B2 MgTl (space group Pm-3m) was studied in r2SCAN, where its volume of the conventional unit cell (Z = 1) equals 47.72 Å³ and its volume per atom equals 23.86 Å³.